Task: estimate the OFR2 result for a neutral palladium antisite on the aluminum site (4-fold site) in Al3InPd4La2 [No. 21] (30 atoms per supercell, pure elements as reference) (remark: doubtful: it includes the strain energy of another functional's geometry).
Answer: defect formation energy 0.29 eV

Q: What does r2SCAN+rVV10 give for CoTeSe [P3m1]?
A: The theoretical layer band gap is 0.00 eV.

Task: estimate the r²SCAN result for CuCo3LaC [No. 191] (remark: metallic, and in good metals electrons carry most of the heat).
Answer: bulk over shear modulus 2.01, longitudinal sound speed 5.44 km/s, transverse sound speed 2.97 km/s, mean sound speed 3.32 km/s, Debye temperature 424 K and minimum lattice thermal conductivity 1.2 W/(m K)

Q: What does r²SCAN give for Cu2Sr3Ge3 [No. 63]?
A: The lattice constant a is 4.264 Å, the lattice constant b is 11.52 Å, the lattice constant c is 16.01 Å, the density is 5.130 g/cm³, the mean distance to the nearest neighbour is 2.752 Å and the shortest distance between two atoms is 2.458 Å.

Task: estimate the r²SCAN result for AlEuNaH6 [No. 216].
Answer: volume 10.8 Å³/atom

Q: What does r²SCAN give for Ta2CaBaO7 [No. 71]?
A: The electron density of states mass is 1.4 m_e, the effective density of conduction states at 300 K is 4.1e+19 per cm³, the distance to the next conduction band is 0.08 eV, the hole mass is 2.2 m_e, the hole density of states mass is 5.5 m_e and the effective density of valence states at 300 K is 3.3e+20 per cm³.

Q: What does r2SCAN+SOC give for holes in Ca4GeSi [R-3m] (remark: The undoped crystal's own electrons and holes change the coefficient by 10 μV/K or more up to 10¹⁹ per cm³ at 600 K and up to 10²⁰ at 900 K, and the second set's often at heavier doping and lower temperature too. Those values, of which some even have their sign reversed, hang on the gap, and on giving electrons and holes the same relaxation time. r2SCAN usually makes a gap too narrow)?
A: The Seebeck coefficient at 600 K (doping 1e+18 per cm³) is 264 μV/K, the Seebeck coefficient at 600 K (doping 1e+19 per cm³) is 670 μV/K, the Seebeck coefficient at 600 K (doping 1e+20 per cm³) is 482 μV/K and the Seebeck coefficient at 600 K (doping 1e+21 per cm³) is 285 μV/K.

Task: estimate the r2SCAN+SOC result for skutterudite Os4ThAs12 (remark: The undoped crystal's own electrons and holes change the coefficient by 10 μV/K or more up to 10¹⁸ per cm³ at 600 K and up to 10¹⁹ at 900 K, and the second set's often at heavier doping and lower temperature too. Those values hang on the gap, and on giving electrons and holes the same relaxation time. r2SCAN usually makes a gap too narrow. HSE06 gives these bands a gap of 0.65 eV).
Answer: undoped carriers of each sign (300 K) 1.3e+15 per cm³, undoped carriers of each sign (600 K) 6.6e+17 per cm³ and undoped carriers of each sign (900 K) 7.1e+18 per cm³